First-principles data

Compound & Symmetry & Case & Functional & Result & measured \\
\hline
K2HfCl2I4 & C2/m & - & RS-DDH & calculated band gap 4.04 eV & - \\
AlNbTi & Pnma & - & r2SCAN & bare plasma frequency ω$_{pl}$ 2.36 eV; rms Fermi velocity ⟨v_F²⟩^(1/2) 2.13 ×10⁵ m/s; λ × ρ$_0$ 20.0 ×10⁻¹⁶ Ω m²; lowest Drude plasma frequency 2.13 eV; maximum plasma energy ħω_p 2.60 eV; product of bulk resistivity and mean free path (ρ$_{0λ}$) along the optimal axis 17.5 ×10⁻¹⁶ Ω m² & - \\
CuNi$_2$Al$_4$Co & P4mm & - & HSE06 & net magnetization 0.13 μB/atom & - \\
BiSbTe$_3$ & P2/m & Bi 4f core-level photoemission, reference: bismuth, in space group 166 & r2SCAN & binding energy relative to the valence band maximum 157.68 eV; chemical shift of the core level 0.68 eV; core-level shift in the initial-state approximation 0.62 eV; screening contribution to the core-level shift 0.06 eV & - \\
Cu$_8$Ge$_3$ & C2/m & - & r2SCAN & unscreened free-carrier plasma energy ħω_p 6.52 eV; minimum Drude plasma frequency over polarization directions 5.61 eV; position of the lowest plasmon resonance 17.40 eV; plasmonic quality factor −ε$_1$/ε$_2$ at 633 nm 1.2; solar absorptance α$_s$ (opaque) 24 %; daylight transmittance of a 10 nm film 31 % & - \\
Ta$_6$CaCs$_2$Cl$_{18}$ & R$\bar{3}$ & - & r2SCAN & ε$_∞$ 3.97; lattice contribution to the static dielectric constant 2.66; refractive index (RI) 1.99; birefringence magnitude 0.006; sub-gap reflectivity R 0.110; α$_e$ 80.6 Å³ per formula unit & - \\
BaSm2PtO5 & P4/mbm, No. 127 & - & r2SCAN & vibrational free energy at 50 K 50 meV atom⁻¹; vibrational free energy at 100 K 47 meV atom⁻¹; vibrational free energy at 200 K 33 meV atom⁻¹; vibrational free energy at 298 K 10 meV atom⁻¹; vibrational free energy at 600 K -100 meV atom⁻¹; vibrational free energy at 1000 K -303 meV atom⁻¹ & - \\
AsOCl & C2 & - & r²SCAN+rVV10 & NN As–O separation 1.78 angstrom; NN As–Cl separation 2.24 angstrom & - \\
TlZn$_2$CsSb$_2$ & P$\bar{3}$m1 & - & r²SCAN+rVV10 & E$_{hull}$ 23 meV atom⁻¹; cohesive energy per atom 2.29 eV atom⁻¹; mass density 6.15 g/cm3; SOC-corrected formation energy -0.254 eV atom⁻¹ & - \\
AlAsO$_4$ & Cmcm & on the lattice of AlPO4 & G0W0+BSE & binding energy E$_b$ of the lowest-energy direct exciton 0.821 eV; lowest bright exciton energy 6.302 eV; n(589 nm) with excitonic effects 1.738 & unstrained AlAsO4 (trigonal, P3121): refractive index = 1.596 (at 589.6 nm) \\
Au$_9$Cu$_2$Ca$_3$ & Immm & - & r2SCAN & density of states at the Fermi level with spin-orbit coupling 0.24 per eV per atom & - \\
In$_2$ZnSe$_4$ & I$\bar{4}$ & p-type transport & HSE06 + SOC & maximum power factor divided by relaxation time at 600 K with a Seebeck coefficient magnitude of at least 100 μV/K 27 ×10¹⁰ W/(m K² s) & - \\